Simulation summary

* Bi₂LaO₄I in P4/mmm, No. 123, temperature: 300, mass of: I, mass: 35.5: Boltzmann equation in r2SCAN+rVV10, with I's mass set to 35.5 coherence fraction κC/(κP + κC) at 300 K from r2SCAN BTE calculations with one element's mass modified 3.38 %, four-phonon scattering fraction for heat-carrying modes at 300 K from the Boltzmann transport equation with r2SCAN and an altered atomic mass for one element 8.0 %, phonon MFP at 50% κL accumulation at 300 K from the r2SCAN BTE with the atomic mass of one element modified 21.2 nm, κph,a (300 K, r2SCAN BTE, modified mass for one atomic species) 8.75 W m-1 K-1, r2SCAN lattice thermal conductivity κ_lat in the b direction at 300 K from the Boltzmann transport equation with one element's mass altered 8.75 W m-1 K-1, lattice thermal conductivity along the c axis at 300 K (BTE, r2SCAN, one element's mass modified) 1.46 W m-1 K-1
* Hf₂La₂O₅S₂ in I4/mmm, No. 139, temperature: 300, mass of: O, mass: 128.0: Boltzmann equation in r2SCAN, with O's mass set to 128 coherence fraction κC/(κP + κC) at 300 K from r2SCAN BTE calculations with one element's mass modified 3.63 %, four-phonon scattering fraction for heat-carrying modes at 300 K from the Boltzmann transport equation with r2SCAN and an altered atomic mass for one element 10.5 %, phonon MFP at 50% κL accumulation at 300 K from the r2SCAN BTE with the atomic mass of one element modified 34.6 nm, κph,a (300 K, r2SCAN BTE, modified mass for one atomic species) 7.65 W m-1 K-1, r2SCAN lattice thermal conductivity κ_lat in the b direction at 300 K from the Boltzmann transport equation with one element's mass altered 7.65 W m-1 K-1, lattice thermal conductivity along the c axis at 300 K (BTE, r2SCAN, one element's mass modified) 2.94 W m-1 K-1